Compound & Symmetry & Case & Theory & Result \\
\hline
Rb2MgTiS4 & I-4 & - & r²SCAN+rVV10 & electron band mass 2.10 mₑ \\
L12 TiPt3 & Pm-3m & Zr substituting for Ti, 25% Zr & DFT-r2SCAN & unit-cell edge length a 3.948 Å; mean distance between the dopant and its 12 nearest neighbours 2.820 Å; per-atom volume change ΔV/V$_{0}$ 2.062 % \\
MgZr$_{2}$Ag & P4mm & - & DFT-r2SCAN & ΔE$_{f}$ -0.10 eV atom⁻¹ \\
BaLa2Cr2O7 & I4/mmm & - & r²SCAN+U & electron band mass 1.00 mₑ \\